crystal & space group & functional & result \\
\hline
strontium gallium tantalate & No. 87 & r2SCAN & number of electrons in occupied 4s states per Ga atom 0.5; barycentre of the filled part of the Ga 4s band referenced to the valence band edge E$_v$ -6.21 eV; number of electrons in occupied 4p states per Ga atom 0.7; barycentre of the filled part of the Ga 4p band referenced to the valence band edge E$_v$ -3.95 eV; number of electrons in occupied 5d states per Ta atom 2.4; barycentre of the filled part of the Ta 5d band referenced to the valence band edge E$_v$ -3.57 eV \\
Ni2 Sn1 Ti2 & No. 65 & r2SCAN & number of electrons in occupied 3d states per Ti atom 2.9; occupied Ti 3d band center relative to the Fermi level -2.10 eV; number of electrons in occupied 3d states per Ni atom 8.8; occupied Ni 3d band center relative to the Fermi level -2.55 eV; number of electrons in occupied 5s states per Sn atom 1.4; occupied Sn 5s band center relative to the Fermi level -8.06 eV \\